First-principles data

| Formula | Space group | Theory | Remark | Result |
|---|---|---|---|---|
| tantalum carbide | P-62m, no. 189 | MACE-MPA-0 (machine-learned potential) | - | volume of the conventional unit cell (6 atoms) 73.27 Å³ |
| hexagonal La2O2S | P-3m1 | PBEsol | - | volume of the conventional unit cell (Z = 1) 96.25 Å³ |
| Lu<sub>4</sub>AgLi<sub>3</sub>Se<sub>8</sub> | P-3m1, no. 164 | PBEsol | - | volume of the conventional unit cell (Z = 1) 347.6 Å³ |
| Hf5CuSn3 | P63/mcm | PBEsol | - | cell volume (Z = 2) 358.6 Å³; volume per atom 19.92 Å³ |
| MgZrRh4Zn2 | P4/mmm | r²SCAN | - | volume of the unit cell (Z = 1) 116.9 Å³; volume per atom 14.61 Å³ |
| AlRh<sub>2</sub>Cd | Fm-3m, no. 225 | r²SCAN | - | unit cell volume 236.3 Å³; number of formula units Z 4 |
| cinnabar mercury telluride | - | r²SCAN | - | conventional cell volume 196.6 Å³; number of formula units Z 3 |
| TaSc<sub>3</sub>N<sub>4</sub> | Cmmm, no. 65 | r²SCAN | - | cell volume (Z = 2) 176.3 Å³ |
| BaCaScTaO6 | F-43m | r²SCAN | - | unit cell volume (Z = 4) 539.8 Å³; volume per atom 13.49 Å³ |
| zinc-blende CdSe | F-43m | PBEsol | - | cell volume V 224.1 Å³; number of formula units Z 4; volume per atom 28.01 Å³ |
| In<sub>24</sub>MnSi<sub>11</sub>S<sub>36</sub> | P1, no. 1 | r2SCAN+rVV10 | - | cell volume 1796 Å³; number of formula units Z 1 |
| osmium digermanide | C2/m, no. 12 | rev-vdW-DF2 | - | unit cell volume 190.7 Å³; number of formula units Z 4 |
| LaAlB2O6 | R-3 | r²SCAN | - | unit cell volume (hexagonal axes) 315.8 Å³; number of atoms in the cell 30; volume per atom 10.53 Å³ |
| Bi<sub>4</sub>In<sub>3</sub>Ba<sub>2</sub> | Cmce, no. 64 | r2SCAN+rVV10 | - | volume of the unit cell 1200 Å³; number of atoms in the cell 36 |
| ZrCdCu<sub>2</sub>S<sub>2</sub>Se<sub>2</sub> | Fmm2, no. 42 | r²SCAN | - | cell volume V (Z = 4) 729.1 Å³ |
| SnNiCe | F-43m, no. 216 | PBE | - | unit cell volume 273.1 Å³; number of atoms in the cell 12 |
| CaClBr | P2<sub>1</sub>/m, no. 11 | optB88-vdW | - | conventional cell volume 168.5 Å³; number of formula units Z 2; volume per atom 28.08 Å³ |
| ZnCa<sub>2</sub>MgO<sub>4</sub> | Pmm2, no. 25 | rev-vdW-DF2 | - | unit cell volume (8 atoms) 112.8 Å³ |
| BeHgCdSe3 | Imm2 | SevenNet-0 (machine-learned potential) | - | cell volume (12 atoms) 304.2 Å³ |
| AlTiNbO6 | P42nm | r²SCAN | - | unit cell volume 185.8 Å³; number of atoms in the cell 18 |
| HfPtS<sub>4</sub> | P2/m, no. 10 | r2SCAN+rVV10 | - | cell volume V 124.0 Å³; number of atoms in the cell 6; volume per atom 20.66 Å³ |
| VLiSi<sub>2</sub>O<sub>6</sub> clinopyroxene | C2/c, no. 15 | r2SCAN+U | - | unit-cell volume 415.6 Å³; number of atoms in the cell 40 |
| MgCrGaO4 | Imma | PBEsol | not the ground state | unit cell volume 282.4 Å³; number of formula units Z 4; volume per atom 10.09 Å³ |
| HgCdZn<sub>2</sub>S<sub>4</sub> | P-42m, no. 111 | Stillinger-Weber (force field) | - | conventional cell volume 177.9 Å³; number of formula units Z 1 |
| AuRuMn<sub>2</sub>Sb<sub>2</sub> | P-4m2, no. 115 | LDA | - | conventional cell volume (6 atoms) 112.6 Å³; volume per atom 18.77 Å³ |
| Mg<sub>4</sub>Ca<sub>2</sub>Te<sub>3</sub>S<sub>3</sub> | C2/m, no. 12 | PBEsol | - | unit cell volume (24 atoms) 565.7 Å³ |
| Nb<sub>3</sub>Mo<sub>2</sub>C<sub>2</sub>N<sub>3</sub> | Amm2, no. 38 | PBE | - | cell volume V 215.2 Å³; number of formula units Z 2 |
| SnTe2 | P-3m1 | BEEF-vdW | - | cell volume (Z = 1) 98.69 Å³ |
| Cd<sub>2</sub>Pb<sub>2</sub>S<sub>3</sub>Te | Pm, no. 6 | MACE-MPA-0 (machine-learned potential) | - | unit cell volume 257.4 Å³; number of formula units Z 1; volume per atom 32.17 Å³ |
| AgSbS | Pnma, no. 62 | r2SCAN+rVV10 | - | volume of the conventional unit cell 319.1 Å³; number of formula units Z 4; volume per atom 26.59 Å³ |
| neptunium monophosphide | Fm-3m, no. 225 | r2SCAN-L | - | conventional cell volume 185.3 Å³; number of atoms in the cell 8 |
| SnBe<sub>2</sub>SiN<sub>4</sub> | Pc, no. 7 | r²SCAN | - | unit cell volume 153.4 Å³; number of formula units Z 2 |